First-principles data

Calculations on Y substituting for Sc (Y_Sc) in Sc₃Al intermetallic [P6₃/mmc, #194] (16.7% Y-doped) with DFT-LDA yield a density of states within about 0.4 eV of the Fermi level of 1.348 states/eV per atom.